DFT results

rhombohedral barium bismuth oxide in #148
functional: DFT (PBEsol)
cell volume (hexagonal axes): 491.2 Å³
number of formula units Z: 6